V (space group Im-3m) | r²SCAN | r.m.s. band velocity at the Fermi level: 0.46 ×10⁶ m/s | ω_log: 15 meV | root-mean-square phonon energy ħω_2 weighted by electron–phonon coupling: 20 meV | product λ⟨ω²⟩ of electron-phonon coupling strength and mean-square phonon energy: 700 meV² | λ-weighted median phonon energy: 20 meV | energy of the highest-frequency phonon mode: 34 meV
Ir2Si (space group Pnma) | r²SCAN | r.m.s. band velocity at the Fermi level: 0.35 ×10⁶ m/s | ω_log: 15 meV | root-mean-square phonon energy ħω_2 weighted by electron–phonon coupling: 19 meV | product λ⟨ω²⟩ of electron-phonon coupling strength and mean-square phonon energy: 170 meV² | λ-weighted median phonon energy: 14 meV | energy of the highest-frequency phonon mode: 50 meV
hP12-WB2 | PBEsol + spin-orbit coupling | r.m.s. band velocity at the Fermi level: 0.64 ×10⁶ m/s | density of states at the Fermi level for both spins: 0.25 per eV per atom | electron-phonon coupling strength: 0.36 | transport electron-phonon coupling constant: 0.40 | phonon energy ħω where cumulative λ_tr(ω) reaches λ_tr/2: 21 meV | phonon energy at which the cumulative resistivity at 77 K reaches 50% of its total: 19 meV
LuPtIn (space group P-62m) | r²SCAN | r.m.s. band velocity at the Fermi level: 0.45 ×10⁶ m/s | ω_log: 9.7 meV | root-mean-square phonon energy ħω_2 weighted by electron–phonon coupling: 12 meV | product λ⟨ω²⟩ of electron-phonon coupling strength and mean-square phonon energy: 68 meV² | λ-weighted median phonon energy: 10 meV | energy of the highest-frequency phonon mode: 24 meV
ZrNbP (space group #62) | r²SCAN | r.m.s. band velocity at the Fermi level: 0.40 ×10⁶ m/s | ω_log: 24 meV | root-mean-square phonon energy ħω_2 weighted by electron–phonon coupling: 27 meV | product λ⟨ω²⟩ of electron-phonon coupling strength and mean-square phonon energy: 270 meV² | λ-weighted median phonon energy: 23 meV | energy of the highest-frequency phonon mode: 48 meV
Ta3C2 (space group #166) | r²SCAN | r.m.s. band velocity at the Fermi level: 0.75 ×10⁶ m/s | ω_log: 26 meV | root-mean-square phonon energy ħω_2 weighted by electron–phonon coupling: 44 meV | product λ⟨ω²⟩ of electron-phonon coupling strength and mean-square phonon energy: 720 meV² | λ-weighted median phonon energy: 20 meV | energy of the highest-frequency phonon mode: 84 meV
ζ′-Au5Sn | PBEsol + spin-orbit coupling | r.m.s. band velocity at the Fermi level: 0.89 ×10⁶ m/s | ω_log: 6.5 meV | root-mean-square phonon energy ħω_2 weighted by electron–phonon coupling: 8.4 meV | product λ⟨ω²⟩ of electron-phonon coupling strength and mean-square phonon energy: 33 meV² | λ-weighted median phonon energy: 6.3 meV | energy of the highest-frequency phonon mode: 18 meV